## rhombohedral Nb2CS2 (space group R-3m, #166), +1.6% uniaxial strain along [11-20]
PBEsol+DMFT results
Sommerfeld coefficient γ: 4.200 mJ/(mol K²)

## NiSb4Te7 (space group P-3m1), at 6 GPa
PBEsol+DMFT results
Sommerfeld coefficient γ: 17.46 mJ/(mol K²)

## layered LiMoO2 (space group R-3m, #166)
PBEsol+DMFT results
Sommerfeld coefficient γ: 2.536 mJ/(mol K²)

## Hf2TiW3C2 (space group P3m1), +2.25% biaxial strain in the (0001) plane
PBEsol+DMFT results
Sommerfeld coefficient γ: 20.952 mJ/(mol K²)